crystal  space group  method  result
HfRuGa2  Cmcm  DFT (PBEsol)  volume of the conventional unit cell 255.7 Å³; number of atoms in the cell 16
AgCu3Al2  P3m1  EAM (force field)  volume of the conventional unit cell (6 atoms) 87.26 Å³; volume per atom 14.54 Å³
Mn<sub>5</sub>Co<sub>6</sub>Ge (manganese cobalt germanide)  Immm, no. 71  DFT (PBEsol)  volume of the conventional unit cell 268.1 Å³; number of formula units Z 2
MgPdCuSi  F-43m  MACE-MPA-0 (machine-learned potential)  volume of the conventional unit cell 229.0 Å³; number of formula units Z 4